Simulation summary

MgGa [P-6m2] by PBEsol => unit cell volume (Z = 1) 38.32 Å³
SrO2 [Immm] by r2SCAN => unit-cell volume 91.77 Å³, number of formula units Z 2
Ti₂VRh₃As₃ [I4̄m2] by PBE => cell volume 303.7 Å³, number of atoms in the cell 18
C11H12N2S [P-1] by r2SCAN+rVV10 => cell volume V 471.1 Å³, number of atoms in the cell 52, volume per atom 9.060 Å³
BaLaBiCuO5 [P4mm] by r2SCAN+U => cell volume V 145.8 Å³, number of formula units Z 1
AgAlB₄ [P6/mmm] by TM => volume of the conventional unit cell 55.09 Å³, number of formula units Z 1
Hf₆Al₃CN₂ [C2/m] by PET-OMAD-S (machine-learned potential) => volume of the unit cell 377.9 Å³, number of atoms in the cell 24, volume per atom 15.75 Å³
VZrTi2N4 [C2/m] by r2SCAN => volume of the conventional unit cell 162.3 Å³, number of formula units Z 2
TlCu₇O₄ [C2/m] by MACE-MPA-0 (machine-learned potential) => unit cell volume (24 atoms) 358.0 Å³, volume per atom 14.91 Å³
Tl₂SiF₆ [Fm3̄m] by rev-vdW-DF2 => unit-cell volume 618.7 Å³, number of atoms in the cell 36, volume per atom 17.19 Å³
Pb₂Mg₂S₃Se [Pmm2] by TM => cell volume 232.4 Å³, number of atoms in the cell 8
YNi₄B [P6/mmm] by PBEsol => conventional cell volume (12 atoms) 143.7 Å³
(NH₄)₄KMgZn₆In₂F₂₁ [C2] by r2SCAN => volume of the unit cell 956.8 Å³, number of atoms in the cell 102
Ca₃Ag₂Zn₂P₄ [P3̄m1] by PBEsol => volume of the conventional unit cell 216.3 Å³, number of formula units Z 1, volume per atom 19.67 Å³
h-ScN [P6₃/mmc] by PBEsol => cell volume V (Z = 2) 52.52 Å³
BaSr₂Ca [P2/m] by r2SCAN => volume of the conventional unit cell 221.7 Å³, number of formula units Z 1, volume per atom 55.42 Å³